CaInAlTe4 (P4/nbm) was studied in r²SCAN, where its density equals 4.850 g/cm³, its mean distance to the nearest neighbour equals 2.776 Å, its lattice constant a equals 8.200 Å, its lattice constant c equals 7.050 Å and its mean distance from the Ca site to its 8 nearest neighbours equals 3.419 Å.

C7H11N3O3 (P-1) was studied in r2SCAN+rVV10 shifted to the HSE06 gap, where its refractive index at 589 nm (at 11° from a) equals 1.50, its refractive index at 589 nm (at 43° from c) equals 1.82 and its refractive index at 589 nm (at 49° from b) equals 1.89.

Within r²SCAN, Mg2Zr2CuAgAu2 (P-4m2) (remark: metallic, and in good metals electrons carry most of the heat) is found to have a bulk over shear modulus of 2.96, a longitudinal sound speed of 4.30 km/s, a transverse sound speed of 2.08 km/s, a mean sound speed of 2.33 km/s, a Debye temperature of 265 K and a minimum lattice thermal conductivity of 0.68 W/(m K).

Within r2SCAN+rVV10, triclinic C24H36N10Ni (P-1) is found to have a nearest neighbours (N–H) of 1.01 Å, a nearest neighbours (C–H) of 1.08 Å, a nearest neighbours (C–N) of 1.32 Å and a nearest neighbours (Ni–N) of 1.86 Å.

Within r2SCAN+rVV10, orthorhombic NH4VO3 (Pbcm) is found to have an electrons per atom (filled shells, O 2p) of 4.8 and a band centre from the valence band top (filled shells, O 2p) of -1.81 eV.

Within r²SCAN, orthorhombic CuZn3Ga (Cmcm) is found to have a states at the Fermi level per eV per atom of its element (Cu 3d) of 0.054, a states at the Fermi level per eV per atom of its element (Zn 3d) of 0.008, a states at the Fermi level per eV per atom of its element (Ga 4s) of 0.067 and a states at the Fermi level per eV per atom of its element (Ga 4p) of 0.27.

Within AM05, T′-La2CuO4 (I4/mmm) (+1% biaxial strain in the (110) plane) is found to have a calculated band gap of 0.0 eV.

Within r2SCAN+rVV10, glassy As29Se15Te56 (remark: a learned potential made the glass) is found to have a harmonic heat capacity (100 K) of 0.187 J/(g K), a harmonic heat capacity (150 K) of 0.211 J/(g K), a harmonic heat capacity (200 K) of 0.221 J/(g K), a harmonic heat capacity (250 K) of 0.227 J/(g K), a harmonic heat capacity (300 K) of 0.230 J/(g K) and a harmonic heat capacity (400 K) of 0.233 J/(g K).

Within r2SCAN+U+rVV10, monoclinic KCuSbI6 (C2) is found to have a states at the Fermi level per eV per atom of its element (Cu 3d) of 0.21, a states at the Fermi level per eV per atom of its element (Sb 5s) of 0.38, a states at the Fermi level per eV per atom of its element (Sb 5p) of 0.11 and a states at the Fermi level per eV per atom of its element (I 5p) of 0.39.

Within r2SCAN+rVV10, monoclinic C8H7O2RbTe (P2_1/c) is found to have an energy above hull of 238 meV/atom, a cohesive energy of 4.85 eV/atom, a density of 2.42 g/cm³ and a formation energy with spin-orbit coupling of -0.263 eV/atom.

Within HSE06 with spin–orbit coupling, electrons in MgCd4S5 (I-4) is found to have a highest power factor over relaxation time (300 K) of 1.8 ×10¹⁰ W/(m K² s), a highest power factor over relaxation time (600 K) of 5.0 ×10¹⁰ W/(m K² s) and a highest power factor over relaxation time (900 K) of 9.0 ×10¹⁰ W/(m K² s).

monoclinic Mg5MnS6 (C2/m) was studied in r²SCAN, where its volume equals 18 Å³ per atom.